Computed values

V3B (Cmcm) by PBE => cell volume (Z = 4) 181.0 Å³
Fe3LaCa2O9 (P-3m1) by PBEsol => cell volume V (15 atoms) 158.9 Å³
InAl3 (P63/mmc) by PBE => conventional cell volume 155.8 Å³, number of formula units Z 2
baryte (barium sulfate) by r2SCAN0 => unit-cell volume 344.4 Å³, number of atoms in the cell 24, volume per atom 14.35 Å³
OsLiO2F2 (P-421m) by r2SCAN => cell volume 128.9 Å³, number of atoms in the cell 12
strontium tetrasulfide (P2/m) by r2SCAN => cell volume V (5 atoms) 125.6 Å³, volume per atom 25.12 Å³
ordered AlP0.5As0.5 (P3m1) by r2SCAN+rVV10 => unit cell volume (12 atoms) 258.6 Å³
Hf3SiO8 (I-42m) by CHGNet 0.3.0 (machine-learned potential) => unit cell volume 257.5 Å³, number of atoms in the cell 24, volume per atom 10.73 Å³
La4SiO2 (Cmcm) by r2SCAN+rVV10 => conventional cell volume 627.8 Å³, number of formula units Z 4
Co2Ni3 (R-3m) by r2SCAN => unit cell volume (hexagonal axes, Z = 3) 158.8 Å³
InAg3 (I4/mmm) by BLYP => volume of the conventional unit cell 165.7 Å³, number of atoms in the cell 8
Zn5Pd4Rh (P4/mmm) by MACE-MPA-0 (machine-learned potential) => cell volume 143.0 Å³, number of formula units Z 1, volume per atom 14.30 Å³
TlLi2AsBr6 (R-3) by HSE06 => unit-cell volume (hexagonal axes) 947.3 Å³, number of atoms in the cell 30, volume per atom 31.58 Å³
MgAl2O4 (R3m) by r2SCAN => unit cell volume (hexagonal axes, 21 atoms) 204.1 Å³, volume per atom 9.720 Å³
Ga2Cu5Cr (P4/mmm) by r2SCAN => cell volume (Z = 1) 101.1 Å³, volume per atom 12.64 Å³
Sc3Sb2S (P-3m1) by r2SCAN => cell volume V 136.1 Å³, number of atoms in the cell 6
WOs2Ir (P2/m) by r2SCAN => conventional cell volume (8 atoms) 115.5 Å³
ZnRu3Si2 (P4/mmm) by PET-OMat-S (machine-learned potential) => unit cell volume 78.20 Å³, number of formula units Z 1
FeGaCu2O4 (P-6m2) by MACE-MPA-0 (machine-learned potential) => unit-cell volume (16 atoms) 186.8 Å³
ordered SnS0.4Se0.8Te0.8 (P3m1) by rev-vdW-DF2 => conventional cell volume (15 atoms) 413.9 Å³
Cs2(UO2)2(SO4)3 (P-421m) by r2SCAN => unit cell volume (Z = 2) 768.7 Å³
IrCdSi3 (I4mm) by AM05 => unit cell volume (Z = 2) 161.2 Å³
RuCoSr2O6 (C2/m) by r2SCAN => conventional cell volume (20 atoms) 238.8 Å³
C6H7N3OS (P21/c) by LDA => conventional cell volume 693.5 Å³, number of formula units Z 4, volume per atom 9.632 Å³